| compound | space group | case | method | remark | result | lab value |
|---|---|---|---|---|---|---|
| Zn0.64Sn0.36O1.36 glass | - | - | r2SCAN+rVV10 | a learned potential made the glass | Cahill-Pohl minimum thermal conductivity at 300 K 0.95 W m⁻¹ K⁻¹; Cahill-Pohl minimum thermal conductivity at high temperature 1.1 W m⁻¹ K⁻¹; longitudinal elastic wave speed 5.05 km/s; transverse sound velocity 2.56 km/s | - |
| tetragonal Sc10C3Bi4 | I4/mmm | - | r2SCAN | - | ε″ (interband, 0.5 eV) 40; ε″ (interband, 0.75 eV) 20; ε″ (interband, 1 eV) 25; ε″ (interband, 1.25 eV) 18; ε″ (interband, 1.5 eV) 11; ε″ (interband, 2 eV) 7.9 | - |
| monoclinic Hg3ZrSe2Br6 | P21/c | - | r2SCAN | - | r2SCAN band gap before spin-orbit correction 2.41 eV | - |
| WAlO4 | Cmmm | - | r2SCAN | - | frequency of the lowest Γ-point optical mode (negative values denote imaginary frequencies) 159.9 1/cm | - |
| tetragonal FeNi2Cu | I4/mmm | - | r2SCAN | - | calculated band-gap energy 0.00 eV | - |
| YPd3 deposited on 4H-SiC(000-1) | - | - | r2SCAN | - | interfacial energy 1.26 J/m² | - |
| orthorhombic LuGa2Al4P7 | Imm2 | - | PBEsol | - | harmonic mean of the directional hole effective masses 0.492 mₑ | - |
| orthorhombic BaSrMnTe3 | Pnma | - | r2SCAN+rVV10 | - | E_above_hull 23 meV per atom; crystal binding energy relative to isolated atoms 4.08 eV per atom; theoretical density 5.28 g/cc; formation energy per atom including spin-orbit coupling -1.552 eV per atom | - |
| tetragonal Mg6CdZnO8 | P4/mmm | at a temperature of 600 K | r2SCAN | - | phonon frequency below which 50% of the heat is carried for a grain size of 100 nm 119 1/cm; phonon frequency below which 90% of the heat is carried for a grain size of 100 nm 396 1/cm | - |
| Ag5VS4F2 | Amm2 | electrons | HSE06 with spin–orbit coupling | - | maximum power factor divided by relaxation time at 300 K 9.0 ×10¹⁰ W/(m K² s); maximum power factor divided by relaxation time at 600 K 22 ×10¹⁰ W/(m K² s); maximum power factor divided by relaxation time at 900 K 34 ×10¹⁰ W/(m K² s) | - |
| P21/c MoO2(10-1) on P-4m2 AlInP2(100) [zincblende (110)] | - | - | r2SCAN+rVV10 | this method failed a lab check: work of separation | W_sep 1.35 J/m² | - |
| orthorhombic La4ZnTe3 | Cmmm | - | r2SCAN+rVV10 | - | per-atom electron population of the occupied La(5d) states 2.3; mean energy of the filled lanthanum 5d states measured from the Fermi level -2.20 eV; per-atom electron population of the occupied La(4f) states 0.1; mean energy of the filled lanthanum 4f states measured from the Fermi level -2.02 eV; per-atom electron population of the occupied Zn(3d) states 9.9; mean energy of the filled zinc 3d states measured from the Fermi level -6.97 eV | - |
| tetragonal La5Cu2Ag | I4/mcm | - | r2SCAN | - | atomic volume 28.7 Å³ per atom | - |
| orthorhombic zinc germanate (Zn2GeO4) | Pbam | - | r2SCAN | - | theoretical density 6.451 g/cc; average distance from each atom to its closest neighbor 1.921 Å; unit-cell parameter a 4.997 Å; cell parameter along the b axis 9.512 Å; cell parameter along the c axis 2.896 Å; mean Ge-site bond distance (CN = 6) 1.907 Å | Zn2GeO4 (hexagonal, R-3): density 4.82 g/cm³ |
| tetragonal SrLaY2Co | P4/mmm | - | r2SCAN | - | average Bader charge of Sr 0.95 e; average Bader charge of La 0.59 e; average Bader charge of Y 0.59 e; average Bader charge of Co -2.72 e | - |
| MnAl2Te4 | I-42m | +1.12% shear strain between [001] and [110] | GW (G0W0@r2SCAN) | - | calculated band-gap energy 2.44 eV | - |